Calculations on N_Se in orthorhombic BaLaAuTeSe₂ (Cmcm) with r2SCAN+rVV10 with HSE06 band edges (remark: further charges may be stable) yield a unpaired electrons (charge 0) of 1 and a unpaired electrons (charge -1) of 0.00.

With r2SCAN with HSE06 band edges, we obtain for Be_B in triclinic dimagnesium diborate (P1̄) (lattice site 2i, frac. coords [0.16, 0.12, 0.83]) (remark: further charges may be stable) a unpaired electrons (charge 0) of 1 and a unpaired electrons (charge -1) of 0.00.

Calculations on Oᵢ in epsilon-molybdic anhydride with r2SCAN+rVV10 with HSE06 band edges yield a unpaired electrons (charge +1) of 1, a unpaired electrons (charge 0) of 0.00 and a unpaired electrons (charge -2) of 0.00.

With r2SCAN+rVV10 with HSE06 band edges, we obtain for Coᵢ in 2H-tungsten(IV) selenide a unpaired electrons (charge +1) of 2, a unpaired electrons (charge 0) of 1 and a unpaired electrons (charge -1) of 0.00.

With r2SCAN with HSE06 band edges, we obtain for Agᵢ in orthorhombic silver sesquioxide (Fdd2) a unpaired electrons (charge +2) of 1 and a unpaired electrons (charge +1) of 0.00.

With r2SCAN+rVV10 with HSE06 band edges, we obtain for Te_Zn in monoclinic HgZn₂Te₃ (Cc) (Wyck. 4a, frac. coords. 0.0 0.42 0.0) a unpaired electrons (charge +2) of 0.00, a unpaired electrons (charge +1) of 1, a unpaired electrons (charge 0) of 0.00 and a unpaired electrons (charge -2) of 0.00.

Calculations on Kᵢ in tetragonal potassium monouranate (I4/mmm) with r2SCAN with HSE06 band edges yield a unpaired electrons (charge +1) of 0.00 and a unpaired electrons (charge 0) of 1.

Calculations on Si vacancy in CaAlSiO4F (C2/c) with r2SCAN with HSE06 band edges yield a unpaired electrons (charge -4) of 0.00.